At the PBEsol+DMFT at 600 K with a fixed double counting level, SnCo<sub>8</sub>Fe<sub>7</sub> [Pm-3m, #221] (double counting: fixed, bands: pbesol, kelvin: 600) shows a share of the density of states projected onto magnetic ions at the poorer gap edge in dynamical mean-field theory (0 if there is no gap or a wide band sets it) of 0.00 %.
At the Meep, on r2SCAN with the gap of HSE06 level, Ti<sub>2</sub>Sr<sub>2</sub>BaO<sub>7</sub> [I4/mmm, #139] shows a metalens zone efficiency at 532 nm of 39.9 %.